DFT results

formula & symmetry & theory & result \\
\hline
cubic ScSrBaSbO$_{6}$ & F$\bar{4}$3m & r2SCAN+D3(BJ) & unit-cell volume 535.4 Å³; number of atoms in the cell 40 \\
cubic LaAg$_{2}$Mg & Fm$\bar{3}$m & vdW-DF-C09 & volume of the conventional unit cell (Z = 4) 363.5 Å³ \\
orthorhombic CdSr$_{2}$PAs & Cmc2$_{1}$ & SevenNet-0 (machine-learned potential) & cell volume 576.5 Å³; number of formula units Z 4 \\
orthorhombic MoW$_{2}$S$_{9}$ & Cmmm & r²SCAN & volume of the conventional unit cell (Z = 2) 663.1 Å³ \\
AlN & F-43m & HSEsol & conventional cell volume 82.22 Å³; number of formula units Z 4; volume per atom 10.28 Å³ \\
orthorhombic MoVSr$_{2}$O$_{6}$ & Fmm2 & r2SCAN+U & unit cell volume 980.0 Å³; number of atoms in the cell 80 \\
tetragonal GaHgSe$_{2}$ & I4/mcm & r²SCAN & unit cell volume 396.2 Å³; number of atoms in the cell 16; volume per atom 24.76 Å³ \\
tetragonal W$_{4}$La$_{2}$SiGe$_{3}$C$_{2}$ & I4mm & MACE-MPA-0 (machine-learned potential) & cell volume V 406.7 Å³; number of formula units Z 2; volume per atom 16.94 Å³ \\
rhombohedral Ni$_{2}$PdPt & R3m & MACE-MPA-0 (machine-learned potential) & unit cell volume (hexagonal axes) 161.9 Å³; number of formula units Z 3 \\
orthorhombic ordered Ga$_{0.75}$Al$_{0.25}$As & Amm2 & MACE-MPA-0 (machine-learned potential) & cell volume V 377.3 Å³; number of atoms in the cell 16 \\
monoclinic CuSbS$_{4}$ & C2/c & DFT-LDA & cell volume 526.6 Å³; number of formula units Z 4 \\
TlRhO2(OH)2 & P21 & r2SCAN+rVV10 & unit cell volume (Z = 2) 153.3 Å³; volume per atom 9.580 Å³ \\